{"formula": "Y2NiIrZn", "sg": "Imm2", "xc": "DFT (r2SCAN)", "Vzz(Zn) [×10²¹ V/m²]": 9.26, "electric field gradient asymmetry η at the zinc nucleus": 0.49, "modulus of the zinc nuclear quadrupole coupling e²Qq/h [MHz]": 27.3, "Zn NQR frequency ν_NQR (highest line) [MHz]": 7.85}
{"formula": "Ag3Au4Sn", "sg": "I4/mmm, #139", "xc": "DFT (r2SCAN)", "Vzz(Sn) [×10²¹ V/m²]": 2.90, "electric field gradient asymmetry η at the tin nucleus": 0.00}
{"formula": "MnRhPt3", "sg": "Cmcm, #63", "xc": "DFT (r2SCAN)", "Vzz(Mn) [×10²¹ V/m²]": 0.47, "electric field gradient asymmetry η at the manganese nucleus": 0.81, "modulus of the manganese nuclear quadrupole coupling e²Qq/h [MHz]": 3.74, "Mn NQR frequency ν_NQR (highest line) [MHz]": 1.02, "electric field gradient asymmetry η at the rhodium nucleus": 0.25}
{"formula": "Na2SrMg(PO4)2", "sg": "C2/c, #15", "xc": "DFT (r2SCAN)", "Vzz(P) [×10²¹ V/m²]": -1.92, "electric field gradient asymmetry η at the phosphorus nucleus": 0.42}
{"formula": "TiMoGa6", "sg": "P4/mmm, #123", "xc": "DFT (r2SCAN)", "Vzz(Ti) [×10²¹ V/m²]": -1.84, "electric field gradient asymmetry η at the titanium nucleus": 0.00, "modulus of the titanium nuclear quadrupole coupling e²Qq/h [MHz]": 11.0, "Ti NQR frequency ν_NQR (highest line) [MHz]": 2.35, "Vzz(Mo) [×10²¹ V/m²]": -10.7, "electric field gradient asymmetry η at the molybdenum nucleus": 0.00}
{"formula": "YBiWO6", "sg": "P-31c, #163", "xc": "DFT (r2SCAN)", "Vzz(W) [×10²¹ V/m²]": 7.07, "electric field gradient asymmetry η at the tungsten nucleus": 0.00, "Vzz(O) [×10²¹ V/m²]": 3.83, "electric field gradient asymmetry η at the oxygen nucleus": 0.36, "modulus of the oxygen nuclear quadrupole coupling e²Qq/h [MHz]": 2.37, "O NQR frequency ν_NQR (highest line) [MHz]": 0.693}
{"formula": "RbK2OBr", "sg": "P4/mmm", "xc": "r2SCAN+rVV10", "Vzz(Br) [×10²¹ V/m²]": 1.94, "electric field gradient asymmetry η at the bromine nucleus": 0.00, "modulus of the bromine nuclear quadrupole coupling e²Qq/h [MHz]": 14.5, "Br NQR frequency ν_NQR (highest line) [MHz]": 7.25}
{"formula": "SrVO2(SeO3)F", "sg": "Pbca, #61", "xc": "DFT (r2SCAN)", "Vzz(Sr) [×10²¹ V/m²]": -5.24, "electric field gradient asymmetry η at the strontium nucleus": 0.27, "modulus of the strontium nuclear quadrupole coupling e²Qq/h [MHz]": 38.7, "Sr NQR frequency ν_NQR (highest line) [MHz]": 6.41, "Vzz(V) [×10²¹ V/m²]": -6.30, "electric field gradient asymmetry η at the vanadium nucleus": 0.55}